First-principles data

potassium samarium oxide K₃SmO₃ (space group Imma) by PBEsol, with the gap widened to HSE06's (remark: 4f levels left out) => ε∞ (scissor-corrected to the HSE06 gap) 3.0, total (electronic + ionic) dielectric constant with the gap shifted to that of HSE06 11.5
sodium magnesium cadmium phosphide NaMg₂Cd₂P₃ (space group R3̄m) by DFT-PBEsol (remark: without LO-TO splitting) => ω_max(Γ) 373 cm-1
C₁₁H₈N₂ (space group Fdd2) by DFT-HSE06 => computed bandgap energy 3.86 eV
Ag3Sn, (0001) film, about 7 Å thick by r2SCAN+rVV10 (remark: doubtful) => average DOS within approximately ±0.2 eV of the Fermi level 0.329 states/eV per atom
β-BiI (space group C2/m) by r2SCAN+rVV10 => B0 16 GPa
yttrium silver sulfide Y₄AgS₂ (space group Cmcm) by DFT-r2SCAN => R(450 nm) 34 %, R(550 nm) 39 %, R(633 nm) 38 %, R(650 nm) 41 %
Zr₂In₉ intermetallic (space group P3̄m1) by DFT-r2SCAN => abs. cross section per particle volume (small sphere in water, 400–700 nm) 12 μm²/μm³, abs. cross section per particle volume (small sphere in water, 700–1350 nm) 4.0 μm²/μm³
zirconium niobium vanadium germanide Zr₃NbV₄Ge₄ (space group I4mm) by PET-MAD-S 1.6 (machine-learned potential) => isotropic shear modulus μ (Hill approximation) 54.98 GPa, Hill Young's modulus EH 146.3 GPa, single-crystal elastic constant C11 298.8 GPa, single-crystal elastic constant C12 39.20 GPa, single-crystal elastic constant C13 81.66 GPa, single-crystal elastic constant C33 292.8 GPa
LaVO₄(001) covered by hexagonal CdSe(112̄0) by r2SCAN+rVV10 => W_sep 0.542 J m-2, minimum distance across the interface d_min 2.29 Å, interfacial dipole shift 0.294 eV
SC16 AsGa, mobile electrons by r2SCAN + spin-orbit coupling (remark: The undoped crystal's own electrons and holes change the coefficient by 10 μV/K or more up to 10¹⁸ per cm³ at 300 K, up to 10¹⁹ at 600 K and up to 10¹⁹ at 900 K, and the second set's often at heavier doping and lower temperature too. Those values hang on the gap, and on giving electrons and holes the same relaxation time. r2SCAN can close a real gap) => S at carrier concentration 1e+18 cm⁻³ and T = 900 K -105 μV K⁻¹, S at carrier concentration 1e+19 cm⁻³ and T = 900 K -142 μV K⁻¹, S at carrier concentration 1e+20 cm⁻³ and T = 900 K -168 μV K⁻¹
Al₂GeS (space group I4̄2d) by Boltzmann equation in r2SCAN => ratio of coherence conductivity κc to total lattice thermal conductivity κL at 300 K (BTE with the r2SCAN functional) 1.48 %, κph anisotropy ratio (max/min, 300 K, r2SCAN-BTE) 1.06, 300 K lattice thermal conductivity (LTC) in the lowest-κ direction from r2SCAN Boltzmann transport calculations 16.38 W/(m·K), r2SCAN Boltzmann-equation mean phonon linewidth relative to frequency at 300 K 0.72 %, average lattice thermal conductivity at 300 K from the Boltzmann transport equation with r2SCAN 16.72 W/(m·K)
strontium bismuth manganese oxide SrBiMn₂O₆ (space group Cm) by r2SCAN+U => volume magnetization μ0M 0.70 T, spin polarisation at the Fermi level 100 %
YVO4 (space group I41/amd), +3% shear strain between [001] and [100] by DFT-HSE06 => computed bandgap energy 4.58 eV [experimental value: unstrained YVO4 (I41/amd): band gap 3.5 eV]
RhPdBi intermetallic (space group P4/nmm) by HISS => average DOS within approximately ±0.2 eV of the Fermi level 0.145 states/eV per atom
LiCo(SO4)F (space group P-1) by r2SCAN+U => magnitude of the S quadrupole coupling constant 1.78 MHz, highest nuclear quadrupole resonance frequency of sulfur 0.893 MHz, Vzz at the F nucleus 7.30 ×10²¹ V/m², EFG asymmetry parameter η at the F site 0.71
amorphous Zn60Ga20W20 oxide by r2SCAN+rVV10 (remark: a learned potential made the glass) => harmonic specific heat at 500 K 0.489 J/g·K, harmonic specific heat at 600 K 0.505 J/g·K
CuInZrSe2S (space group Cmcm) by r2SCAN shifted to the HSE06 gap => long-wavelength refractive index 3.54, high-frequency dielectric constant ε∞ 12.5, RI at 589 nm 4.24, long-wavelength birefringence 0.152, birefringence value (Δn) at λ = 589 nm 1.184, direct absorption onset at α = 1 μm⁻¹ 1.06 eV
barium iridium oxide BaIr₂O₆ (space group R3) by DFT-HSE06 => maximum absolute local magnetic moment on Ir (atomic-sphere integration) 0.77 μB, maximum absolute local magnetic moment on O (atomic-sphere integration) 0.20 μB
Hg₂Pb₄S₃Se₃ (space group C2/m) by DFT-PBEsol => lowest zone-center optical phonon frequency (negative if imaginary) -36.70 cm-1
Ra4Ce3O10 (space group I4/mmm) by DFT-r2SCAN => E_hull 3 meV/atom, atomisation energy per atom 5.99 eV per atom, ρ 7.74 g/cm^3, E_form (SOC) -3.271 eV per atom
cubic AgCl₆Cs₂In(111) surface by DFT-r2SCAN => surface ionization energy 6.14 eV
yttrium rhodium germanide Y₃Rh₄Ge₁₃ (space group Pm3̄n) by DFT-r2SCAN => ρ 7.48 g/cm^3
indium tungsten oxide In₆WO₁₂ (space group R3̄), ion: O, by: vacancy, directions: 1 by r2SCAN (on a learned potential's structures, which DFT didn't relax again where its forces were small, with any size correction from that potential's own relaxations) (remark: here with no correction for the supercell's size) => activation energy for oxygen migration by the vacancy mechanism along the most favourable path 0.99 eV
Cs₄FeO₅Rb₂Zn (space group Cm) by r2SCAN+U => TMF 3.0 K, asymptotic Curie temperature -3.3 K
Sn0.881S0.119O2 (space group P42/mnm), random alloy by DFT-HSE06 => computed energy gap including spin-orbit interaction 2.28 eV
Bi2SbS4Cl (space group C2/m) by r2SCAN+rVV10 => E_hull 24 meV/atom, atomisation energy per atom 3.22 eV per atom, ρ 6.13 g/cm^3, E_form (SOC) -0.444 eV per atom
S₂Sb (space group C2/m) by HSE06 + spin-orbit coupling => undoped Seebeck coefficient α at 900 K (scattering rate ∝ DOS) -627 μV K⁻¹
MoSTe/MoTe₂ van der Waals heterostructure by r2SCAN+rVV10 => interlayer binding energy 17.42 meV/Å², d_int 3.937 Å, dipole-induced potential step at the interface -0.055 eV
CGe₃Si₂ (space group P3m1), uniaxially strained by +1.5% along [0001] by DFT-PBEsol => atomic volume 18.3 A^3/atom
F₃K₂O₂V(101) surface (space group Pnma), outermost layer 2 O, subsurface K, from the bulk band edges by DFT-HSE06 => E_vac − E_CBM 2.54 eV
Ni2FeGa (space group P4/mmm) by DFT-r2SCAN => average interband dielectric loss factor ε″ over the 800–2500 nm band 36
thallium praseodymium promethium sulfide Tl₃Pr₂PmS₆ (space group C2/m) by r2SCAN+rVV10 shifted to the HSE06 gap (remark: 4f levels left out) => computed onset energy in excess of the band gap Eg 0.80 eV, direct absorption onset at α = 10 μm⁻¹ 3.78 eV, α_dir(589 nm) 0.00 per μm, ideal solar cell efficiency η (thickness L = 0.5 μm, direct absorption) 3.5 %